RuPdCo2Ge4 [Pm]
functional: RPBE
remark: another spin order may be lower
total magnetic moment: 1.07 μB per formula unit

GaO6TeY [Pc, no. 7]
functional: r2SCAN
total magnetic moment: 0.00 μB per formula unit